Computed values

crystal & space group & theory & result & experiment \\
\hline
NiO (nickelous oxide) & Fm-3m, no. 225 & r²SCAN+U & energy above hull 0.0 meV/atom; density 6.78 g/cm³ & density 6.67 g/cm³ (slightly nickel-deficient) \\
C2H2KN5O2 & P2_1/c, no. 14 & r²SCAN+rVV10 & energy above hull 560 meV/atom; cohesive energy 4.38 eV/atom; density 1.94 g/cm³ & - \\
Zn2V3O8 & R-3m, no. 166 & r²SCAN+U & energy above hull 68 meV/atom; density 4.84 g/cm³ & - \\
Pb4RhSb3O13 & R3m, no. 160 & r2SCAN meta-GGA & energy above hull 0.0 meV/atom; cohesive energy 4.36 eV/atom; density 8.60 g/cm³; formation energy with spin-orbit coupling -1.377 eV/atom & - \\
RbCaCoBr5 & C2/c, no. 15 & r²SCAN+U+rVV10 & energy above hull 45 meV/atom; density 3.57 g/cm³ & - \\
Co2CrO5 & C2/c, no. 15 & r²SCAN+U & energy above hull 96 meV/atom; density 5.72 g/cm³ & - \\
Sr13Pt2 & P-1, no. 2 & r2SCAN meta-GGA & energy above hull 2 meV/atom; cohesive energy 2.64 eV/atom; density 3.41 g/cm³; formation energy with spin-orbit coupling -0.306 eV/atom & - \\
BaCeAgSe2S & Cmcm & r²SCAN+rVV10 & energy above hull 0.0 meV/atom; cohesive energy 4.90 eV/atom; density 5.90 g/cm³ & - \\
BaTi3Nb4O17 & Cmcm & r2SCAN meta-GGA & energy above hull 15 meV/atom; cohesive energy 6.72 eV/atom; density 4.86 g/cm³ & - \\
BaMnB2O5 & P2_1/c, no. 14 & r²SCAN+U & energy above hull 0.0 meV/atom; density 4.17 g/cm³ & - \\
C4H10NO5P & P-1, no. 2 & r²SCAN+rVV10 & energy above hull 218 meV/atom; cohesive energy 4.36 eV/atom; density 1.68 g/cm³ & - \\
Rb2Mg2SeS2 & C2/m, no. 12 & r²SCAN+rVV10 & energy above hull 44 meV/atom; cohesive energy 3.53 eV/atom; density 3.02 g/cm³ & - \\